{"compound": "YB6", "space_group": "Pm-3m", "method": "r2SCAN, with independent particles", "Im(ñ) of the film at 365 nm": 1.47, "optical constant n of the film at a wavelength of 365 nm": 3.05}
{"compound": "WTa3O", "space_group": "P4/mmm", "method": "r2SCAN, with independent particles", "Im(ñ) of the film at 365 nm": 2.95, "optical constant n of the film at a wavelength of 365 nm": 2.76}